First-principles data

* ABW-type CsFeSiO<sub>4</sub>, gap: HSE06, wavelength: 589, thickness: 500: r²SCAN with independent particles and HSE06's gap optical absorption coefficient α at 589 nm 0.00 per μm, maximum theoretical power conversion efficiency (PCE) of a solar absorber layer 500 nm thick 0.0 %, ε<sub>∞</sub> (IPA) 2.81, ν<sub>d</sub> 33.4